C8H12BrN3O3S [P21] by HSE06 → computed smallest valence-to-conduction band separation at the same k-point 3.93 eV, computed band-gap energy (incl. SOC) 3.88 eV
monoclinic Cu2HgSiS2Te2 [C2, monoclinic], Ag_Cu defect, 1-in-8 replacement by PBEsol → substitution energy E_sub 0.22 eV
platinum (001)/lanthanum oxide (0001) by r2SCAN+rVV10 (remark: this method failed a lab check: a work of adhesion's change between two substrates) → work of separation 1.41 J m⁻², metal–substrate work of adhesion Wa (not exceeding 2σ_metal) 1.41 J m⁻², equilibrium contact angle 116 deg
RbCuCrF6 [C2] by r2SCAN+U → mean Bader atomic volume of rubidium 29.4 Å³, mean Bader atomic volume of copper 8.7 Å³, mean Bader atomic volume of chromium 7.4 Å³, mean Bader atomic volume of fluorine 14.6 Å³
tetragonal Zn2SnSe4 [I-4, tetragonal], Se_Sn defect, at the defect's most favorable μ limit by r2SCAN+rVV10 with HSE06 band edges → formation energy E_f of the defect with charge +1 for a Fermi level at the top of the valence band 1.20 eV, formation energy E_f of the defect with charge 0 for a Fermi level at the top of the valence band 1.45 eV, formation energy E_f of the defect with charge -1 for a Fermi level at the top of the valence band 2.84 eV, formation energy E_f of the defect with charge -2 for a Fermi level at the top of the valence band 4.68 eV
Ba6Te2Se3S [C2/m], (11-2) surface, ending in Ba6Te2Se3S over Ba6Te2Se3S, from the bulk band edges by HSE06 → surface electron affinity (EA) 2.25 eV
alpha-elemental nitrogen [Pa-3, cubic] by r2SCAN+D3(BJ) (remark: doubtful: the pseudopotential, basis or grid may have caused an error) → directionally averaged hole effective mass (harmonic mean) 7.480 m₀
triclinic Ag5CuF6 [P-1, triclinic] by r²SCAN → saturation magnetisation μ_0M_s 0.065 T, spin polarization P at the Fermi energy -26 %
tetragonal La2AgZn4Ge3 [P-4m2, tetragonal] by r²SCAN → average volume per atom 19.8 Å³ per atom
tetragonal CaTe2 [I4/mcm, tetragonal], hole-type charge carriers by r2SCAN + spin-orbit coupling (remark: The undoped crystal's own electrons and holes change the coefficient by 10 μV/K or more up to 10¹⁸ per cm³ at 300 K, up to 10¹⁹ at 600 K and up to 10²⁰ at 900 K, and the second set's often at heavier doping and lower temperature too. Those values, of which some even have their sign reversed, hang on the gap, and on giving electrons and holes the same relaxation time. r2SCAN usually makes a gap too narrow. HSE06 gives these bands a gap of 0.58 eV) → maximum power factor per unit relaxation time (PF/τ) at 300 K 3.3 ×10¹⁰ W/(m K² s), maximum power factor per unit relaxation time (PF/τ) at 600 K 8.9 ×10¹⁰ W/(m K² s), maximum power factor per unit relaxation time (PF/τ) at 900 K 16 ×10¹⁰ W/(m K² s)
hexagonal ErAuIn [P-62m, hexagonal] by r²SCAN → average Er Bader charge 1.66 e, average Au Bader charge -1.66 e, average In Bader charge 0.00 e
cubic Y4PdAl [F-43m, cubic] by r²SCAN → real relative permittivity (n² − k²) at 633 nm -2.7, Im(ε) at 633 nm 19